{"compound": "Al5CoPt4", "space_group": "P4/mmm, #123", "method": "HSE06", "volume of the unit cell [Å³]": 139.4, "number of atoms in the cell": 10, "volume per atom [Å³]": 13.94}
{"compound": "ScZr2Zn", "space_group": "I-4m2", "method": "PBEsol", "volume of the unit cell [Å³]": 158.3, "number of atoms in the cell": 8}
{"compound": "CuInO2", "space_group": "P4mm", "method": "MACE-MPA-0 (machine-learned potential)", "unit cell volume [Å³]": 53.76, "number of atoms in the cell": 4}
{"compound": "In4NSb3", "space_group": "P-43m, #215", "method": "PET-OMat-S (machine-learned potential)", "unit cell volume (8 atoms) [Å³]": 242.5}
{"compound": "MgPd2Si", "space_group": "Pnma, #62", "method": "r2SCAN", "cell volume V (16 atoms) [Å³]": 250.1}
{"compound": "MgSi2YZn", "space_group": "Pmmm, #47", "method": "SCAN", "cell volume (Z = 1) [Å³]": 91.77}
{"compound": "ordered Na0.5Li0.5BO2", "space_group": "I-4, #82", "method": "PBE+D3(BJ)", "remark": "doubtful: the cell isn't fully relaxed", "conventional cell volume (48 atoms) [Å³]": 382.4}
{"compound": "HfO8Sn2Ti", "space_group": "I-42m, #121", "method": "MACE-MPA-0 (machine-learned potential)", "unit cell volume [Å³]": 273.2, "number of formula units Z": 2}
{"compound": "AlGaPt2Zr2", "space_group": "Amm2, #38", "method": "PET-OMAD-S (machine-learned potential)", "unit cell volume [Å³]": 201.8, "number of formula units Z": 2}
{"compound": "ordered CdS0.5Se0.5", "space_group": "P3m1, #156", "method": "Stillinger-Weber (force field)", "unit cell volume [Å³]": 104.9, "number of atoms in the cell": 4, "volume per atom [Å³]": 26.23}
{"compound": "Hg3Mo2O9", "space_group": "P21/m, #11", "method": "HSE06", "unit cell volume [Å³]": 596.7, "number of atoms in the cell": 28}
{"compound": "B7H3O9", "space_group": "R3, #146", "method": "PBE", "cell volume V (hexagonal axes) [Å³]": 1565, "number of atoms in the cell": 57, "volume per atom [Å³]": 27.46}
{"compound": "AcFr2S4Y", "space_group": "P-3m1, #164", "method": "r2SCAN", "volume of the unit cell [Å³]": 263.9, "number of atoms in the cell": 8}
{"compound": "Al3Ir", "space_group": "P63/mmc, #194", "method": "r2SCAN", "cell volume V (8 atoms) [Å³]": 122.1}
{"compound": "BaCu3S3", "space_group": "Pm-3n, #223", "method": "r2SCAN", "unit cell volume (14 atoms) [Å³]": 270.3}
{"compound": "Ga4P3Sb", "space_group": "Amm2, #38", "method": "MACE-MPA-0 (machine-learned potential)", "unit cell volume [Å³]": 367.1, "number of formula units Z": 2, "volume per atom [Å³]": 22.94}